{"compound": "Al5 Ba1 Zn2", "space_group": "Immm", "method": "r2SCAN meta-GGA", "rigidity modulus [GPa]": 43.4, "Young's modulus (Y) [GPa]": 106, "Poisson's ratio σ": 0.22, "density [g/cm^3]": 4.19, "B [GPa]": 61.5, "universal anisotropy index (5G_V/GR + KV/KR − 6)": 0.55}
{"compound": "WIr5Ga4", "space_group": "P4/mmm", "method": "r2SCAN meta-GGA", "real permittivity ε′ at 633 nm": -1.4, "optical dielectric constant (imaginary part, 633 nm)": 17}
{"compound": "Pd8 Ti2 Zn1", "space_group": "C2/m", "method": "r2SCAN meta-GGA", "formation energy per atom [eV per atom]": -0.52}
{"compound": "(101̄1)-oriented N1 O1 Zr3 surface", "space_group": "R3̄", "method": "r2SCAN meta-GGA", "electron work function [eV]": 2.81}
{"compound": "MnRh2O4", "space_group": "Fd-3m", "method": "r2SCAN+U", "C11 [GPa]": 242, "C12 [GPa]": 163, "C44 [GPa]": 59.8}
{"compound": "As1 P1 Zn3", "space_group": "I4₁/acd", "method": "HSE06 hybrid DFT", "calculated minimum direct energy gap [eV]": 1.17}
{"compound": "CuMgAuSiTe4", "space_group": "I-4", "method": "r2SCAN+rVV10", "κL along a at 300 K (BTE, r2SCAN) [W/(m·K)]": 0.63, "κL along b at 300 K (r2SCAN, phonon BTE) [W/(m·K)]": 0.63, "r2SCAN BTE lattice thermal conductivity along c at 300 K [W/(m·K)]": 0.35, "mean free path above which phonons carry half of the heat at 300 K (Boltzmann transport, r²SCAN) [nm]": 4.2, "average lattice thermal conductivity κL at 300 K without isotope scattering (Boltzmann transport equation, r2SCAN) [W/(m·K)]": 0.56, "fractional four-phonon contribution to the inverse lifetime of heat-carrying phonons at 300 K from Boltzmann transport theory at the r2SCAN level [%]": 23.8}
{"compound": "Al8 Pd1 Sc2", "space_group": "P4/mmm", "method": "r2SCAN meta-GGA", "interband contribution to ε2 at 0.5 eV": 22, "interband contribution to ε2 at 0.75 eV": 18, "interband contribution to ε2 at 1 eV": 23, "interband contribution to ε2 at 1.25 eV": 27, "interband contribution to ε2 at 1.5 eV": 27, "interband contribution to ε2 at 2 eV": 28}